Simulation summary

r²SCAN gives Li8LuO6 (R-3) an abs(CQ) for O of 0.419 MHz and a highest nuclear quadrupole resonance frequency of oxygen of 0.113 MHz.
r²SCAN gives Ag2ScZr2S6 (P-31m) an abs(CQ) for S of 4.72 MHz and a highest nuclear quadrupole resonance frequency of sulfur of 2.38 MHz.
r²SCAN gives LaNiRh2Ga4 (R-3m) an abs(CQ) for Ni of 1.96 MHz, a highest nuclear quadrupole resonance frequency of nickel of 0.980 MHz, a principal EFG component Vzz at the Rh site of 0.61 ×10²¹ V/m² and a rhodium electric field gradient (EFG) asymmetry parameter of 0.00.
r²SCAN predicts that LaSc2Mg9 (R-3m) has an abs(CQ) for Sc of 2.63 MHz and a highest nuclear quadrupole resonance frequency of scandium of 0.564 MHz.